Simulation summary

(010) orthorhombic RuB surface (space group Immm, orthorhombic), 9.8 Å film by vdW-DF3-opt2 -> average DOS within approximately ±0.2 eV of the Fermi level 0.528 states/eV per atom
cubic Zr3Sb (space group Pm-3m, cubic) by LDA -> average DOS within approximately ±0.2 eV of the Fermi level 1.369 states/eV per atom, mean carrier speed at the Fermi energy 3.305 10⁵ m/s
HoGa2 (space group Fd-3m), on the lattice of HoAl2 by PBEsol+SOC -> average DOS within approximately ±0.2 eV of the Fermi level 1.641 states/eV per atom, highest spin magnetic moment among all atomic sites 3.408 μ_B, largest single-atom μ_orb (magnitude) 3.758 μ_B [experimental value: unstrained HoGa2 (P6/mmm): ordered moment = 9.5 μB (for Ho, 4.2 K)]
trigonal Mg2Y3Al (space group P-3m1, trigonal) by mBEEF -> average DOS within approximately ±0.2 eV of the Fermi level 0.800 states/eV per atom
rhombohedral Ti2VMo2 (space group R-3m, rhombohedral), at 4 GPa by PBEsol -> average DOS within approximately ±0.2 eV of the Fermi level 1.239 states/eV per atom
orthorhombic Ti2Pt3 (space group Cmcm, orthorhombic) by rev-vdW-DF2 -> average DOS within approximately ±0.2 eV of the Fermi level 0.633 states/eV per atom
trigonal Ga3NPSb (space group P3m1, trigonal), +0.75% shear strain between [0001] and [11-20] by PBEsol -> average DOS within approximately ±0.2 eV of the Fermi level 0.179 states/eV per atom, energy relative to the unstrained structure 0.100 meV per atom, shear stress 0.221 GPa
hexagonal NiCu2Sn2 (space group P-6m2, hexagonal) by HSE12 -> average DOS within approximately ±0.2 eV of the Fermi level 0.174 states/eV per atom
MoP2 (space group C2/m) by HSE06 -> average DOS within approximately ±0.2 eV of the Fermi level 0.122 states/eV per atom, arithmetic mean of the Voigt and Reuss shear moduli 137.1 GPa, VRH-averaged elastic modulus E 335.9 GPa, ν (Hill average) 0.226, polycrystalline longitudinal elastic wave velocity vl 7.949 km s⁻¹, vt (polycrystal) 4.732 km s⁻¹
(100) orthorhombic Sr2Cu2Zn surface (space group Immm, orthorhombic), 8.5 Å film by HSE06 -> average DOS within approximately ±0.2 eV of the Fermi level 0.524 states/eV per atom
Ca2MgNi4Al3 (space group P-4m2), +0.8% uniaxial strain along [001] by PBEsol (remark: doubtful) -> average DOS within approximately ±0.2 eV of the Fermi level 0.597 states/eV per atom
orthorhombic LaZrCu (space group Cmcm, orthorhombic) by r2SCAN -> average DOS within approximately ±0.2 eV of the Fermi level 0.939 states/eV per atom